Calculated properties

Q: What does derived from HSE06 and from an estimate of the branch point (r2SCAN+rVV10) give for monoclinic ordered Ga0.75Al0.25N [Pm]?
A: The shifted BPE referenced to the bottom of the conduction band is -1.227 eV.